Calculations on GeB$_{5}$O$_{7}$F$_{3}$ (Cmc2$_{1}$) with r2SCAN yield a total spin moment of 0.00 μB/formula unit. With r2SCAN+U, we obtain for CaFe$_{2}$O$_{10}$P$_{2}$ (Fddd) a total magnetic moment per formula unit of 8.00 μB. With r2SCAN, we obtain for TlIrBaH$_{6}$ (F$\bar{4}$3m) a magnetic moment of 0.00 μB/formula unit. With r2SCAN, we obtain for NiAs-type manganese monoantimonide (P6$_{3}$/mmc) a M$_{tot}$ of 3.73 μB per formula unit. Calculations on Y8MnTi4Sn3O28 (P2/m) with r2SCANh (remark: the magnetic order is undecided) yield a net moment per formula unit of 3.00 μB. With r2SCAN+U, we obtain for NiMnSe$_{2}$O$_{8}$ (P$\bar{3}$m1) a net moment per formula unit of 0.00 μB. Calculations on GaBaI$_{3}$ (Pnma) with HSE06 yield a net magnetic moment of 0.00 μB/formula unit. Calculations on Co$_{2}$YB$_{6}$ (Immm) with r2SCAN yield a net magnetic moment of 0.00 μB/formula unit. Calculations on Ni6SnSi (P4/mmm) with r2SCAN yield a total spin moment of 0.30 μB/formula unit. With r2SCAN, we obtain for Sc$_{2}$Y (C2/m) a magnetic moment of 0.00 μB/formula unit. With SCAN, we obtain for Ni$_{7}$Pt$_{2}$Fe$_{2}$Mn (Pmmm) (remark: another spin order may be lower) a net moment m per formula unit of 16.37 μ_B. Calculations on MoSn$_{2}$Te$_{5}$ (P$\bar{1}$) with r2SCAN+rVV10 yield a total magnetic moment of 0.00 μB per formula unit. With r2SCAN, we obtain for NiClBr (R3m) (remark: other calculations of this phase find no net moment) a magnetic moment of 2.00 μB per formula unit. With r2SCAN, we obtain for ZrSc$_{3}$N (P3m1) (remark: the magnetic order is undecided) a total magnetic moment of 0.00 μB per formula unit. With optB86b-vdW, we obtain for CuPrCsTe$_{3}$ (Cmcm) (remark: 4f moments left out) a M$_{tot}$ of 0.00 μB per formula unit. With r2SCAN+U, we obtain for Rb4VO3Br2 (Cmcm) (remark: the magnetic order is undecided) a net moment per formula unit of 1.0 μB. Calculations on Ni$_{2}$Pt$_{2}$Fe (C2/m) with PBEsol+SOC (remark: another spin order may be lower) yield a total spin moment of 4.37 μB per formula unit. With r2SCAN+rVV10, we obtain for Zn$_{4}$Mg$_{4}$P$_{12}$ON$_{24}$ (Cm) a net moment per formula unit of 0.00 μB. Calculations on C15 Co$_{2}$Sc with revPBE yield a magnetic moment of 1.83 μB/formula unit. With WC, we obtain for Pt$_{2}$IrFe (Fm$\bar{3}$m) (remark: another spin order may be lower) a total magnetic moment of 3.13 μB per formula unit. With vdW-DF-cx, we obtain for Nb3Se2 (I4/mmm) a magnetic moment of 0.00 μB/formula unit. With r2SCAN+rVV10, we obtain for NaAsSe2 (Cc) a total magnetic moment of 0.00 μB/formula unit. Calculations on EuNa$_{4}$Si$_{2}$Te$_{6}$ (C2/m) with PBE yield a total magnetic moment of 7.00 μB per formula unit. With r2SCAN, we obtain for SnMn$_{2}$Sb (Pmmn) a net moment m per formula unit of 6.93 μ_B. With HSE06, we obtain for GaNiCoZr (Imm2) (remark: another spin order may be lower) a magnetic moment of 2.0 μB per formula unit. With r2SCAN+D4, we obtain for Hf$_{2}$N$_{3}$H$_{2}$ (R$\bar{3}$m) a net magnetic moment of 0.00 μB per formula unit. Calculations on VMoP$_{2}$I$_{2}$ (P$\bar{6}$m2) with LDA (remark: doubtful; another spin order may be lower) yield a net moment per formula unit of 1.77 μB. Calculations on Co$_{3}$Fe$_{5}$ (I4/mmm) with BLYP yield a net magnetic moment of 18.19 μB/formula unit. With r2SCAN, we obtain for Sc6Si (P-3m1) (remark: the magnetic order is undecided) a magnetic moment per formula unit of 1.01 μB. Calculations on 6H-perovskite Ir$_{2}$ZrBa$_{3}$O$_{9}$ with r2SCAN yield a magnetic moment per formula unit of 0.00 μB. With HSE06, we obtain for LiNbO2 (P63/mmc) a total magnetic moment of 0.00 μB per formula unit. Calculations on TlSr2PoO6 (P21/c) with r2SCAN yield a net moment m per formula unit of 0.00 μ_B.